Simulation summary

compound, symmetry, system, functional, result
L12 VIr3, -, -, r²SCAN, K_0 349 GPa
In2Se2S, "I4_1md, tetragonal", holes in the valence band, r2SCAN + SOC, Seebeck coefficient α for a doping density of 1e+18/cm³ at 600 K 669 uV/K; Seebeck coefficient α for a doping density of 1e+19/cm³ at 600 K 472 uV/K; Seebeck coefficient α for a doping density of 1e+20/cm³ at 600 K 284 uV/K; Seebeck coefficient α for a doping density of 1e+21/cm³ at 600 K 119 uV/K
NbW4Mo, "C2/m, monoclinic", -, r²SCAN, average Bader volume per Nb atom 13.4 Å3; average Bader volume per W atom 17.0 Å3; average Bader volume per Mo atom 15.4 Å3
Ag4Te2Se, "C2/m, monoclinic", -, r²SCAN, electronic density of states at the Fermi level N(E_F) 0.15 per eV per atom
Y3Ir2(101), "I4/mcm, tetragonal", "Ir-terminated, with Y beneath and, on the other side, Ir-terminated, with YIr beneath", r²SCAN, γ_avg 1.29 J m-2; isotropic part of the mean tensile surface stress 0.8 N/m
Cs2CdP2O7, "Pnma, orthorhombic", -, r2SCAN shifted to the HSE06 gap, index of refraction along a at a wavelength of 589 nm 1.59; RI at 589 nm (along b) 1.60; c-axis refractive index at 589 nm 1.60
Rb2CoO3, "Cmce, orthorhombic", 300 K, r2SCAN+U, cubic anharmonic force as a percentage of the harmonic force at classical thermal displacements 24; 4ph percentage of the scattering rate of heat-carrying modes 14; off-diagonal contribution to lattice thermal conductivity in percent 13
P63/mmc Pt2B(0001) on P42/mnm TiO2(110), -, -, r2SCAN+rVV10, shortest distance across the interface 2.10 Å; interface dipole potential 0.289 eV